First-principles data

Q: What does r²SCAN with HSE06 band edges give for oxygen-site nitrogen (NO) in rhombohedral La3YO6 in No. 148 (site 18f at 0.03 0.21 0.41)?
A: The unpaired-electron count n_unp at a net charge of +2 is 1, the unpaired-electron count n_unp at a net charge of 0 is 1 and the unpaired-electron count n_unp at a net charge of -1 is 0.00.

Q: What does r²SCAN with HSE06 band edges give for La vacancy in La2O2(SO4) in C2/c?
A: The unpaired-electron count n_unp at a net charge of +2 is 1, the unpaired-electron count n_unp at a net charge of +1 is 0.00, the unpaired-electron count n_unp at a net charge of 0 is 1, the unpaired-electron count n_unp at a net charge of -1 is 0.00 and the unpaired-electron count n_unp at a net charge of -3 is 0.00.

Q: What does r²SCAN+rVV10 with HSE06 band edges give for a hydrogen vacancy (VH) in orthorhombic C5H5AgClN3O3 in No. 18 (site 4c at 0.26 0.53 0.7)?
A: The unpaired-electron count n_unp at a net charge of 0 is 1 and the unpaired-electron count n_unp at a net charge of -1 is 0.00.

Q: What does r²SCAN with HSE06 band edges give for F vacancy in PtF4 in Fdd2 (site 16b at 0.12 0.09 0.78) (remark: further charges may be stable)?
A: The unpaired-electron count n_unp at a net charge of 0 is 1 and the unpaired-electron count n_unp at a net charge of -1 is 0.00.

Q: What does r²SCAN with HSE06 band edges give for oxygen-site fluorine (FO) in rhombohedral Lu3ScO6 in No. 148 (site 18f at 0.03 0.21 0.4)?
A: The unpaired-electron count n_unp at a net charge of +1 is 0.00, the unpaired-electron count n_unp at a net charge of 0 is 1 and the unpaired-electron count n_unp at a net charge of -1 is 0.00.

Q: What does r²SCAN with HSE06 band edges give for silicon-site arsenic (AsSi) in tetragonal Zn2GeSiP4 in No. 82?
A: The unpaired-electron count n_unp at a net charge of +1 is 0.00, the unpaired-electron count n_unp at a net charge of 0 is 1 and the unpaired-electron count n_unp at a net charge of -1 is 0.00.

Task: estimate the r²SCAN with HSE06 band edges result for an aluminum vacancy (VAl) in YAP (yttrium orthoaluminate).
Answer: unpaired-electron count n_unp at a net charge of -2 1 and unpaired-electron count n_unp at a net charge of -3 0.00

Q: What does r²SCAN with HSE06 band edges give for an arsenic vacancy (VAs) in cubic boron arsenide in No. 216 (remark: further charges may be stable)?
A: The unpaired-electron count n_unp at a net charge of -1 is 0.00, the unpaired-electron count n_unp at a net charge of -2 is 1 and the unpaired-electron count n_unp at a net charge of -3 is 0.00.

Task: estimate the r²SCAN with HSE06 band edges result for magnesium-site aluminum (AlMg) in tetragonal CuMg2GaSe4 in No. 121 (remark: further charges may be stable).
Answer: unpaired-electron count n_unp at a net charge of +1 0.00 and unpaired-electron count n_unp at a net charge of 0 1

Task: estimate the r²SCAN with HSE06 band edges result for an interstitial hydrogen atom (H_i) in trigonal Cs2PtC2 in No. 164.
Answer: unpaired-electron count n_unp at a net charge of +1 0.00, unpaired-electron count n_unp at a net charge of 0 1 and unpaired-electron count n_unp at a net charge of -1 0.00

Q: What does r²SCAN+rVV10 with HSE06 band edges give for S on N's site in C14H10Br2Cu2N4 in C2/c (site 8f at 0.07 0.27 0.09) (remark: further charges may be stable)?
A: The unpaired-electron count n_unp at a net charge of 0 is 1 and the unpaired-electron count n_unp at a net charge of -1 is 0.00.

Task: estimate the r²SCAN with HSE06 band edges result for Ti vacancy in PbTi2O6 in C2/m.
Answer: unpaired-electron count n_unp at a net charge of +4 0.00, unpaired-electron count n_unp at a net charge of +3 1, unpaired-electron count n_unp at a net charge of +2 0.00, unpaired-electron count n_unp at a net charge of +1 1, unpaired-electron count n_unp at a net charge of 0 2 and unpaired-electron count n_unp at a net charge of -1 1